Calculated properties

PET-OMat-S (machine-learned potential) gives Sc7AlN8 (space group R-3m) a conventional cell volume (hexagonal axes) of 535.1 Å³ and a number of formula units Z of 3.

rev-vdW-DF2 predicts that C2 Ta3 Zr1 (space group C2/m) has a conventional cell volume (Z = 4) of 345.3 Å³.

DFT (PBEsol) predicts that SnSiFe6Ge4 (space group P6/mmm) has a conventional cell volume (12 atoms) of 169.9 Å³.

SevenNet-0 (machine-learned potential) gives Ge1 Li8 O8 Pb1 (space group Amm2) a conventional cell volume (36 atoms) of 386.1 Å³.

DFT (PBE) predicts that CaAgAs (space group P-62m) has a conventional cell volume of 196.4 Å³ and a number of atoms in the cell of 9.

r2SCAN meta-GGA predicts that rock salt ScP has a conventional cell volume (Z = 4) of 150.4 Å³.

r²SCAN+rVV10 predicts that NiNbTe (space group P3m1) has a conventional cell volume of 54.45 Å³ and a number of atoms in the cell of 3.

PET-OMat-S (machine-learned potential) gives Ti3MoC3N (space group R3m) a conventional cell volume (hexagonal axes) of 242.2 Å³, a number of formula units Z of 3 and a volume per atom of 10.09 Å³.

DFT (PBEsol) gives In4YGaAl6N12 (space group P1) a conventional cell volume of 302.5 Å³, a number of formula units Z of 1 and a volume per atom of 12.60 Å³.

r²SCAN+rVV10 gives TlCa2BiTe4 (space group Pmmm) a conventional cell volume of 265.9 Å³ and a number of atoms in the cell of 8.

r²SCAN+U gives Co1 Mg1 O2 (space group R-3m) a conventional cell volume (hexagonal axes) of 113.9 Å³ and a number of formula units Z of 3.

optB86b-vdW predicts that H6 La1 Rh1 (space group R-3m) has a conventional cell volume (hexagonal axes) of 217.0 Å³, a number of atoms in the cell of 24 and a volume per atom of 9.041 Å³.

r2SCAN meta-GGA predicts that Ag3 Cu1 Mg4 Sb4 (space group I-4m2) has a conventional cell volume (Z = 4) of 1041 Å³ and a volume per atom of 21.68 Å³.

r2SCAN meta-GGA gives Gd1 Te2 (space group Immm) a conventional cell volume (Z = 4) of 379.6 Å³ and a volume per atom of 31.63 Å³.

r2SCAN meta-GGA gives C2 Lu1 N9 Si6 Th2 (space group P4bm) a conventional cell volume of 494.4 Å³, a number of atoms in the cell of 40 and a volume per atom of 12.36 Å³.

PBE+D3(BJ) predicts that As2 Ga3 Sb1 (space group I-4m2) has a conventional cell volume of 299.7 Å³, a number of atoms in the cell of 12 and a volume per atom of 24.97 Å³.

r²SCAN+rVV10 gives K1 P1 (space group P212121) a conventional cell volume (Z = 8) of 434.1 Å³.

DFT-LDA gives Cu1 Ga1 Hg2 Se4 (space group I-42m) a conventional cell volume (16 atoms) of 388.4 Å³.

HSE06 hybrid DFT predicts that Be4 Cs1 P3 (space group P4/mmm) has a conventional cell volume (Z = 1) of 135.7 Å³.

PET-OMAD-S (machine-learned potential) predicts that In2 N4 Sn1 Zn1 (space group I-4) has a conventional cell volume (16 atoms) of 231.2 Å³.

DFT (PBEsol) predicts that In4AlAs3Sb2 (space group Imm2) has a conventional cell volume (20 atoms) of 590.2 Å³.

HSE06 hybrid DFT gives N2 Nb3 (space group R-3c) a conventional cell volume (hexagonal axes) of 366.0 Å³, a number of atoms in the cell of 30 and a volume per atom of 12.20 Å³.

HSE06 hybrid DFT predicts that Mg2RuIn3 (space group R-3m) has a conventional cell volume (hexagonal axes, Z = 3) of 377.7 Å³ and a volume per atom of 20.98 Å³.

GFN1-xTB (tight binding) gives B20 CoSi (space group P213) a conventional cell volume (Z = 4) of 91.99 Å³.

DFT (PBE) gives ordered KAuTe0.5S0.5 (space group P-62m) a conventional cell volume of 573.5 Å³ and a number of atoms in the cell of 18.

GFN1-xTB (tight binding) gives diamond-cubic Ge (space group Fd-3m) a conventional cell volume of 195.1 Å³, a number of atoms in the cell of 8 and a volume per atom of 24.38 Å³.

HSE06 hybrid DFT predicts that In1 O4 W1 (space group Cmmm) has a conventional cell volume (12 atoms) of 144.2 Å³.

DFT (PBEsol) gives Cl1 Na1 Pb1 Se1 (space group R3m) a conventional cell volume (hexagonal axes, Z = 3) of 320.2 Å³.

DFT-LDA predicts that Ni3 Ru1 Si2 (space group P4mm) has a conventional cell volume of 67.92 Å³, a number of atoms in the cell of 6 and a volume per atom of 11.32 Å³.

PW91 gives C1 O2 (space group P6222) a conventional cell volume (Z = 3) of 74.91 Å³.

MACE-MPA-0 (machine-learned potential) predicts that Cr3 N4 Ti1 (space group Pm-3m) (remark: not the ground state) has a conventional cell volume (Z = 1) of 68.05 Å³.

revPBE gives anatase HfO2 a conventional cell volume of 175.0 Å³ and a number of atoms in the cell of 12.